Computed values

Sc2PdAl3 [P63/mmc]
functional: r²SCAN
volume of the unit cell (Z = 2): 209.3 Å³

Be2HgSe3 [Cc]
functional: r²SCAN
volume of the unit cell: 494.4 Å³
number of atoms in the cell: 24

Ag4AlGa [P321]
functional: r²SCAN
volume of the unit cell: 298.8 Å³
number of atoms in the cell: 18

La2NiP [Cmcm]
functional: DFT-LDA
volume of the unit cell (16 atoms): 390.7 Å³